Calculated properties

We ran HSE on Co substituting for Ca (CoCa) in SrCa5S6 (C2/m) (site multiplicity 4, Wyckoff letter h, frac. coords 0 0.17 0.5) and found that its transition level above valence band (+1/0) is 0.09 eV, its transition level below conduction band (+1/0) is 3.34 eV, its transition level above valence band (0/-1) is 2.40 eV and its transition level below conduction band (0/-1) is 1.03 eV.
We ran HSE on MoSi2(001)/Si(110) interface with S substituted for Si (areal density 1.59 × 10¹⁴ cm⁻²) (remark: an idealized interface; the same calculation in r2SCAN failed its lab check) and found that its shift of the electron barrier (doped less clean) is -0.11 eV.
When ScMg2 (I4/mmm) is calculated with r²SCAN, the mean Bader charge (Sc) is 0.79 e and the mean Bader charge (Mg) is -0.40 e.
When CuSc3P2Te2 (P-4m2) is calculated with GGA-PBEsol, the formation energy is -0.8 eV/atom.
When ZrCu2Ga2 (I4/mmm) is calculated with r²SCAN, the resistivity times mean free path along worst axis is 13.7 ×10⁻¹⁶ Ω m².
When KLaZrO4 (P-421m) is calculated with r²SCAN, the mean electron effective mass is 0.87 m_e.
We ran HSE on galaxite (manganese aluminum oxide) (remark: in its own antiferromagnetic order) and found that its net magnetic moment is 0.0 μB/atom.
We ran HSE on CuSn(PO4)2 (P21/m) and found that its sizes of the largest moments within atomic spheres (Cu) is 0.78 μB.
When RbBaUSe4 (I4mm) is calculated with r2SCAN+rVV10, the electrons per atom (filled shells, Rb 4p) is 6.0, the band centre from the valence band top (filled shells, Rb 4p) is -10.39 eV, the electrons per atom (filled shells, Ba 5p) is 6.0, the band centre from the valence band top (filled shells, Ba 5p) is -13.17 eV, the electrons per atom (filled shells, U 6d) is 2.8 and the electrons per atom (filled shells, U 5f) is 2.9.
When MnB2O4 (C2/c) (evaluated at temperature T = 600 K) is calculated with r2SCAN+U, the lattice thermal conductivity (a) is 3.8 W/(m K), the lattice thermal conductivity (b) is 6.1 W/(m K) and the lattice thermal conductivity (c) is 8.5 W/(m K).
When the (100) surface of Ta8Zn (I4/mmm) (9.6 Å film) is calculated with r²SCAN, the surface energy is 3.0 J/m2.
When NiTa8Se8 (Pnma) is calculated with r²SCAN, the states at the Fermi level per eV per atom of its element (Ni 3d) is 0.72, the states at the Fermi level per eV per atom of its element (Ta 5d) is 0.72 and the states at the Fermi level per eV per atom of its element (Se 4p) is 0.13.